crystal, symmetry, system, experiment, method, remark, result
Cs2TeBr4I2, I4/mmm, -, -, MACE-MPA-0 (machine-learned potential), -, ΔHf -1.18 eV/atom
Na3AgSn2O6, C2/m, -, -, r²SCAN, -, hull distance 40 meV/atom; cohesive energy 4.13 eV/atom; ρ_calc 5.68 g/cm3; ΔEf with SOC -1.651 eV/atom
Y6WTe2, P-62m, -, -, r2SCAN+rVV10, -, volume-normalized absorption cross section of a small nanosphere in water (400–700 nm) 21 μm²/μm³; volume-normalized absorption cross section of a small nanosphere in water (700–1350 nm) 5.2 μm²/μm³
TaTcIrAl, P42/mmc, -, -, GGA-PBEsol, -, D(E) averaged from about 0.4 eV below to about 0.4 eV above EF 0.173 states/eV per atom; total energy with respect to the F-43m-ordered phase 47.61 meV/atom
Zr6OS, R-3, -, -, r²SCAN, -, R at λ = 450 nm 54 %; R at λ = 550 nm 53 %; R at λ = 633 nm 53 %; R at λ = 650 nm 53 %
NaCl-type HgTe, -, -, -, r2SCAN+rVV10, has imaginary modes, softest phonon mode frequency (negative if unstable) -19 1/cm; highest lattice vibrational frequency 131 1/cm
alpha-V2O5, Pmmn, at 600 K, -, r2SCAN+rVV10, -, median free path ℓ of the phonons that carry heat 5.4 nm; median group velocity of heat-carrying phonons 3.3 km s⁻¹; median phonon lifetime (heat-carrying modes) 1.6 ps
GeV2S4, C2/m, -, -, r²SCAN, -, ⟨V_Bader⟩(Ge) 15.6 Å3; ⟨V_Bader⟩(V) 9.7 Å3; ⟨V_Bader⟩(S) 23.2 Å3
CmMoO4Cl, Pc, -, -, r²SCAN, -, ΔHf -2.65 eV/atom
Ni3PdTe8, C2/m, -, -, r2SCAN+rVV10, -, real permittivity ε′ at 633 nm -5.3; imaginary dielectric function ε2(633 nm) 18
K3Bi2NpTe6, C2/m, -, -, r2SCAN+rVV10, -, "5f orbital population per Np atom (occupied states) 4.2; neptunium 5f band centre (filled states only, valence band top at zero) -0.35 eV; 5s orbital population per Te atom (occupied states) 1.8; tellurium 5s band centre (filled states only, valence band top at zero) -10.37 eV; 5p orbital population per Te atom (occupied states) 4.7; tellurium 5p band centre (filled states only, valence band top at zero) -1.89 eV"
SiGe, -, "S migration by the interstitial mechanism, ordered zinc-blende, charge 0", -, RPA+ on HSE06's orbitals, "The program warned of excitonic_instability at the lowest form or on the highest hop, so an electronic state may not be the lowest; At the highest saddle the closed shell isn't the lowest electronic state; HSE06's gap at that k-point is only 0.28 eV in one structure, and the RPA is unsure at small gaps; The program warned of excitonic_instability", E_mig for diffusion in three dimensions 1.74 eV
GeO2, C2/c, -, -, r²SCAN, -, ⟨V_Bader⟩(Ge) 7.6 Å3; ⟨V_Bader⟩(O) 15.9 Å3
BaAu2Sn2, P21/m, -, -, HSE, -, lowest optical phonon frequency at Γ (imaginary shown as negative) 26.70 1/cm
YPdZn, Cmcm, -, -, r²SCAN, -, real permittivity ε′ at 633 nm -9.1; imaginary dielectric function ε2(633 nm) 12
KCu2H3Se2O10, C2/m, -, -, r2SCAN+U, -, net spin moment 0.11 μB per atom
antiperovskite Sc3InN, -, -, -, r²SCAN, -, Raman scattering efficiency of the most intense mode 0 ×10⁻⁹ per cm per sr; total Raman scattering efficiency S 0 ×10⁻⁹ per cm per sr
CdIn2GeAs4, I-42m, at 300 K, -, r2SCAN+rVV10, -, lattice contribution to the thermal conductivity parallel to a 9.9 W/(m K); lattice contribution to the b-axis thermal conductivity 9.9 W/(m K); lattice thermal conductivity along the c axis 9.3 W/(m K)
In0.4375Al0.0625Ga0.5P/In0.3125Al0.6875As0.1875P0.8125 heterojunction (substrate: GaAs(110)), -, -, -, HSE06 + spin-orbit coupling, -, conduction band offset (second layer relative to the first layer) -0.148 eV; valence band offset (first layer relative to the second layer) 0.207 eV; calculated band gap of the first layer 2.045 eV; calculated band gap of the second layer 2.103 eV
Sc7Ge2Te2, Imm2, +0.75% uniaxial strain along [001], -, GGA-PBEsol, -, D(E) averaged from about 0.4 eV below to about 0.4 eV above EF 1.016 states/eV per atom; strain energy Es 0.198 meV/atom; uniaxial stress (tension positive) 0.651 GPa
CO2, R-3c, (12-32) surface, -, r2SCAN+rVV10, -, γ_surf 0.13 J m⁻²
FrAgNpSe3, Cmcm, -, -, r2SCAN+rVV10, -, ⟨V_Bader⟩(Fr) 41.1 Å3; ⟨V_Bader⟩(Ag) 20.7 Å3; ⟨V_Bader⟩(Np) 20.3 Å3; ⟨V_Bader⟩(Se) 33.8 Å3
CuRhO3, Cmmm, -, -, r2SCAN+U, -, spin polarization P at the Fermi energy 100 %
Zr3Mg, Pmmm, on the lattice of Zr3Zn, -, GGA-PBEsol, -, "D(E) averaged from about 0.2 eV below to about 0.2 eV above EF 0.939 states/eV per atom; Drude ħω_p (rms average over x, y and z) 4.301 eV; bulk resistivity × MFP, directional mean 11.30 10⁻¹⁶ Ω m²"
Ca4GaSb, P4/mmm, -, -, GGA-PBEsol, -, lowest optical phonon frequency at Γ (imaginary shown as negative) 76.60 1/cm
ZnSiAs2, P-4m2, -, -, r2SCAN+rVV10, -, net spin moment 0.00 μB per atom
TaIrGe, F-43m, -, -, r²SCAN, -, average volume per atom 17.9 Å³/atom
Sr2MnWO6, P21/c, "(010) surface, O termination above O, from the bulk band edges", -, HSE, -, surface ionisation energy 5.91 eV
Y4SiPS2, P2/m, -, -, r²SCAN, -, ⟨ε2^inter⟩ (800–2500 nm) 3.2
Ti3IrAl2N, Fd-3m, 193Ir Mössbauer spectrum, -, r²SCAN, -, Ir isomer shift relative to Ir metal 1.23 mm/s
tetra-auricupride (AuCu), -, "lead at the gold position, 1 in 16", -, PET-OMat-S (machine-learned potential), -, energy of substitution 1.04 eV
VPt3, P63/mmc, -, "VPt3 (phase not stated): ordered moment = 1 μB (for V, 1.7 K, atomically ordered)", DFT-LDA, "doubtful: the run may have ended in a false, metastable or unconverged electronic or spin state", D(E) averaged from about 0.2 eV below to about 0.2 eV above EF 1.292 states/eV per atom; largest atomic spin magnetic moment 0.000 Bohr magnetons